First-principles data

the Boltzmann equation for a metal (r²SCAN, scaled by Ziman's formula, with PBEsol's spin-orbit correction) predicts that NaCl-type scandium antimonide (spin-orbit: if heavy) has a r2SCAN Ziman electron-phonon resistivity at 77 K, SOC-corrected where applicable of 2.36 uOhm cm.
DFT-r2SCAN predicts that tetragonal Ga5PdHf in P4/mmm has a ⟨q_Bader⟩(Hf) of 1.37 e, a ⟨q_Bader⟩(Pd) of -0.89 e and a ⟨q_Bader⟩(Ga) of -0.10 e.
DFT-r2SCAN predicts that Si4GeC3 in P-43m (remark: metallic, and in good metals electrons carry most of the heat; the lattice part leaves out scattering by electrons, so may be too high) has a mean phonon thermal conductivity κ_ph at a temperature of 300 K of 70.16 W/m-K and a κ_l,avg (300 K, no isotope scattering) of 82.81 W/m-K.
Experimentally, KMnF3 (Pm-3m) has a bulk modulus of 64.89 GPa (perovskite, single crystal, 298 K, adiabatic, ultrasonic pulse). r²SCAN+D4 predicts that cubic perovskite potassium manganese trifluoride in Pm-3m has a bulk modulus B of 71 GPa.
DFT-r2SCAN gives Hf8C4ON3 in R-3m a reflectance at a wavelength of 450 nm of 18 %, a reflectance at a wavelength of 550 nm of 54 %, a reflectance at a wavelength of 633 nm of 68 % and a reflectance at a wavelength of 650 nm of 70 %.
r²SCAN+rVV10 predicts that bcc Cs (110) grown on cubic La2Hf2O7 (110) (remark: this method failed a lab check: work of separation) has an ideal work of separation of 0.345 J/m².
r²SCAN+rVV10 gives rhombohedral Ce3TlK4Se8 in R-3m a net magnetic moment μ of 0.14 μ_B/atom.
DFT-PBEsol gives rhombohedral Cu5AgCo in R3m a DOS within ~0.2 eV of E_F of 0.497 states/eV per atom, a degree of spin polarisation around E_F of -36.61 % and a maximum atom-resolved spin moment of 1.612 μ_B.
WC gives tetragonal Ni4Pt in I4/m (+2.4% (001) biaxial strain) a net magnetic moment μ of 0.58 μ_B/atom.
r²SCAN+U predicts that h-lithium manganese borate has a Mn quadrupolar coupling constant C_Q (absolute value) of 17.1 MHz and a maximum manganese nuclear quadrupole resonance (NQR) frequency of 4.78 MHz.
DFT-HSE06 gives the (001) face of tetragonal GaZn2AgSe4 in I-42m (half a layer of Zn termination above 2 Se, from the bulk band edges) a surface electron affinity of 4.03 eV.
r²SCAN+rVV10 with HSE06 band edges gives cubic LaPb3 (110) deposited on cubic SrTiO3 (110) (remark: this method failed a lab check: a barrier's change between two metals on one substrate) an E_c − E_F at the interface of 0.05 eV and an E_F − E_v at the interface of 3.29 eV.
r²SCAN+rVV10 gives triclinic C10H28N32O8 in P-1 an electron effective mass of 14.00 m0.
r²SCAN+rVV10 predicts that cubic CuBr (110) grown on orthorhombic SrGd2O4 (001) has an ideal work of separation of 0.827 J/m², a minimum interfacial distance of 1.84 Å and an interface dipole of 1.29 eV.
DFT-r2SCAN predicts that the (001) face of tetragonal Cr2LaSi2C in P4/mmm (half a layer of La termination above Si) has a mean in-plane tensile surface stress of 1.8 N/m.
r²SCAN+rVV10 predicts that cubic AlAs (110) grown on monoclinic Cu2SnS3 (010) has an ideal work of separation of 1.76 J/m², a minimum interfacial distance of 2.29 Å and an interface dipole of -0.45 eV.
DFT-r2SCAN gives Dy2O2(CN2) in P-3m1 an electron effective mass of 0.74 m0.
DFT-r2SCAN gives Sr2Pt3CuGe4 in P-4m2 a theoretical VBM–CBM gap of 0.00 eV.
r²SCAN+D3(BJ) gives rhombohedral AlSiS in R-3m (1 GPa) a volume per atom of 20.8 Å³/atom.
r²SCAN+rVV10 predicts that amorphous Zn40Sn39Mg21 oxide (remark: a learned potential made the glass) has a harmonic heat capacity at 100 K of 0.193 J g⁻¹ K⁻¹, a harmonic heat capacity at 150 K of 0.291 J g⁻¹ K⁻¹, a harmonic heat capacity at 200 K of 0.366 J g⁻¹ K⁻¹, a harmonic heat capacity at 250 K of 0.422 J g⁻¹ K⁻¹, a harmonic heat capacity at 300 K of 0.462 J g⁻¹ K⁻¹ and a harmonic heat capacity at 400 K of 0.511 J g⁻¹ K⁻¹.
DFT-HSE06 gives triclinic RuCoCsF6 in P-1 a max. abs. magnetic moment per Co atom (within atomic spheres) of 2.63 μ_B and a max. abs. magnetic moment per Ru atom (within atomic spheres) of 0.64 μ_B.
r²SCAN+rVV10 predicts that InSbTe3 in Pnma has a principal component of the electric field gradient at the indium site of -10.3 ×10²¹ V/m², an EFG asymmetry parameter η at the In site of 0.38, an In quadrupolar coupling constant C_Q (absolute value) of 193 MHz, a maximum indium nuclear quadrupole resonance (NQR) frequency of 31.8 MHz, a principal component of the electric field gradient at the antimony site of -17.2 ×10²¹ V/m² and an EFG asymmetry parameter η at the Sb site of 0.12.
r²SCAN+rVV10 predicts that orthorhombic GaSr2AsTe5 in Cmc21 has an electron effective mass of 0.28 m0.
r²SCAN+rVV10 predicts that hexagonal Nb3TiTe6 in P6322 has a crystallographic density D_x of 7.21 g/cm^3, a decomposition energy (negative if stable) of 4 meV atom⁻¹, an atomization energy per atom of 4.67 eV per atom and a N(E_F) of 0.27 per eV per atom.